Calculated properties

r2SCAN+rVV10 gives Hg₂Cr₂O₈·H₂O (C2/c) an O–H nearest-neighbor distance of 0.97 Å, a Cr–O nearest-neighbor distance of 1.60 Å and a Hg–O nearest-neighbor distance of 2.07 Å. HSE predicts that CoMoSi (Pnma) has a computed band gap Eg of 0.00 eV. r2SCAN+U gives V₃BaO₈ (P2₁/m) (300 K) a volumetric specific heat at constant volume of 2.28 MJ/(m³ K). r²SCAN predicts that minrecordite (CaZnC₂O₆) has a conduction-band Fröhlich electron–phonon coupling constant of 4.27, an electron polaron binding energy Ep of 241 meV, a polaronic electron mass of 3.1 m₀, a Fröhlich α (holes) of 6.97 and an average ħω_LO of 54 meV. r²SCAN predicts that zinc blende Ge₀.₅Si₀.₅ has a static dielectric constant of 13.0. r2SCAN shifted to the HSE06 gap gives pyrochlore ytterbium titanate an energy at which direct absorption first reaches 10 per micrometre of 4.42 eV, an α_direct at λ = 589 nm of 0.00 per μm and an ideal solar cell efficiency for a 0.5 μm thick absorber with direct absorption only of 0.0 %. r2SCAN+rVV10 shifted to the HSE06 gap predicts that Cd4SeS3 (Pmn21) has a computed absorption onset energy minus bandgap of 0.04 eV, an energy at which direct absorption first reaches 10 per micrometre of 3.39 eV, an α_direct at λ = 589 nm of 1.5 per μm and an ideal solar cell efficiency for a 0.5 μm thick absorber with direct absorption only of 20.6 %. GGA-PBEsol predicts that Co substituting for Cu in Cu (Fm-3m) (6.25% Co) has an electronic density of states near the Fermi level (within about 0.4 eV) of 0.479 states/eV per atom, a spin polarisation of the electronic states near the Fermi level of -32.35 %, a total spin magnetic moment of the cell of 0.917 μ_B and a largest single-site spin moment (m_max) of 1.020 μ_B. MACE-MPA-0 (machine-learned potential) predicts that Pt₃Ir₃Mo₂ (Pm) has a V/N of 14.8 Å^3/atom. r2SCAN+rVV10 gives calcium perrhenate (P3̄m1) an E_above_hull of 0.0 meV/atom, an E_coh per atom of 5.89 eV/atom, a density of 5.29 g/cm^3 and a ΔEf with SOC of -2.149 eV/atom. Experimentally, CaRe2O8 (phase not stated) has a density of 4.94 g/cm³. r²SCAN predicts that Al₃PtSr₃Ge₂ (P6̄2m) has a magnitude of the Al quadrupole coupling constant of 6.81 MHz, a position of the highest-frequency peak in the aluminum NQR spectrum of 1.96 MHz, an EFG Vzz (Ge) of -18.8 ×10²¹ V/m², an asymmetry parameter of the electric field gradient at Ge of 0.00, a magnitude of the Ge quadrupole coupling constant of 88.9 MHz and a position of the highest-frequency peak in the germanium NQR spectrum of 14.8 MHz. r²SCAN gives HfZr4Co5 (P4/mmm) a mean Bader basin volume V_Bader of Hf of 14.3 Å3, a mean Bader basin volume V_Bader of Zr of 14.4 Å3 and a mean Bader basin volume V_Bader of Co of 18.4 Å3. r²SCAN predicts that BiNi₆Y₁₂ (Im3̄) has a bulk modulus B of 59 GPa. r²SCAN predicts that Sc4Te3Se (Cmmm) has an ε″ (interband, 0.5 eV) of 18, an ε″ (interband, 0.75 eV) of 35, an ε″ (interband, 1 eV) of 25, an ε″ (interband, 1.25 eV) of 15, an ε″ (interband, 1.5 eV) of 9.6 and an ε″ (interband, 2 eV) of 4.9. r2SCAN+rVV10 gives the (10-13) surface of SnTe2 (P-3m1) a surface energy γ of 0.28 J/m². GGA-PBEsol predicts that LiTaRuGe (F-43m) (on the lattice of LiTaRuSi) has a computed band gap Eg of 0.63 eV. GGA-PBEsol gives Al₄NAs₃ (Pmm2) a V/N of 19.0 Å^3/atom. HSE predicts that the Cl_O defect in Ta₃LaO₉ (C2/m) (Wyckoff position 4i (0.32, 0, 0.0)) has a (1+/0) CTL above the VBM of 3.79 eV and a donor ionization energy (1+/0) of 0.00 eV. GW (G₀W₀@r2SCAN) predicts that Hf₃Sr₄O₁₀ (I4/mmm) has a computed band gap Eg of 5.99 eV. r2SCAN with HSE06's shift gives amorphous Al74Si26 oxynitride with 43% N (remark: a learned potential made the glass) a computed optical band gap Eg from the Tauc plot of 4.74 eV and a RI at 633 nm of 1.833. r2SCAN+U gives Fr2LiCeBr6 (Fm-3m) a density of states effective mass for electrons of 19 m₀, an effective conduction band density of states (300 K) of 2e+21 per cm³, a ΔE to next CB (same spin) of 0.00 eV, an absolute energy difference between the majority- and minority-spin conduction band edges of 0.89 eV, a hole DOS effective mass of 22 m₀ and a hole effective density of states (Nv) at 300 K of 2.7e+21 per cm³. r2SCAN+rVV10 gives a self-trapped electron in Be2Te7Cl6 (Pnnm) a trapping energy of 0.17 eV, a depth of the level below the bottom of the conduction band of 0.75 eV, a lattice deformation energy of 0.58 eV and a barrier height for site-to-site hopping of 0.16 eV. r²SCAN predicts that OsMg₂LiH₇ (P6₃/mmc) has a mean atoms-in-molecules (AIM) charge on Li of 0.89 e, a mean atoms-in-molecules (AIM) charge on Mg of 1.69 e, a mean atoms-in-molecules (AIM) charge on Os of -0.46 e and a mean atoms-in-molecules (AIM) charge on H of -0.54 e. r²SCAN gives ZnNiAc (P6̄m2) an EFG Vzz (Zn) of 7.46 ×10²¹ V/m², an asymmetry parameter of the electric field gradient at Zn of 0.00, a magnitude of the Zn quadrupole coupling constant of 22.0 MHz and a position of the highest-frequency peak in the zinc NQR spectrum of 6.60 MHz.